First-principles data

Task: estimate the HSE06 result for Hf on Si's site next to a vacancy of N in beta-Si3N4 [P63/m].
Answer: spin magnetic moment in the +3 charge state 0 μ_B, spin magnetic moment in the +1 charge state 0 μ_B, spin magnetic moment in the 0 charge state 1 μ_B, spin magnetic moment in the -1 charge state 0 μ_B, spin magnetic moment in the -2 charge state 1 μ_B and spin magnetic moment in the -3 charge state 0 μ_B

Task: estimate the HSE06 result for the Zr-Mg pair (Zr(In)–Mg(In)) in bixbyite indium oxide [Ia-3].
Answer: spin magnetic moment in the +1 charge state 1 μ_B and spin magnetic moment in the 0 charge state 0 μ_B

Q: What does HSE06 give for the Sr-Sr pair (Sr(La)–Sr(La)) in hexagonal lanthanum oxide [P-3m1] (remark: the host may rearrange around Sr_La–Sr_La(0))?
A: The spin magnetic moment in the 0 charge state is 0 μ_B.

Task: estimate the HSE06 result for a vacant Be site in wurtzite beryllium oxide.
Answer: spin magnetic moment in the +1 charge state 3 μ_B, spin magnetic moment in the 0 charge state 2 μ_B, spin magnetic moment in the -1 charge state 1 μ_B and spin magnetic moment in the -2 charge state 0 μ_B

Q: What does HSE06 give for the Ga-Cl pair (Ga(Zn)–Cl(O)) in wurtzite zinc oxide?
A: The spin magnetic moment in the +2 charge state is 0 μ_B.

Q: What does HSE06 give for the N-In pair (N(O)–In(Sn)) in rutile tin dioxide [P42/mnm] (remark: In_Sn–N_O(+4) may not be converged)?
A: The spin magnetic moment in the +4 charge state is 0 μ_B.

Q: What does HSE06 give for Te on As's site next to interstitial H in CuAu-I ordered InGaAs2 [P-4m2] (an ordered alloy)?
A: The spin magnetic moment in the +2 charge state is 0 μ_B.

Task: estimate the HSE06 result for the H-O pair (H(i)–O(As)) in ZB gallium arsenide.
Answer: spin magnetic moment in the +2 charge state 0 μ_B and spin magnetic moment in the 0 charge state 0 μ_B